Computed values

Formula; Space group; Functional; Result
VTl₂F₄; I4/mmm; r2SCAN+U; "unit-cell volume 239.8 Å³; number of formula units Z 2"
In₂ScGaN₄; Cm; r2SCAN meta-GGA; "unit-cell volume 184.7 Å³; number of atoms in the cell 16; volume per atom 11.55 Å³"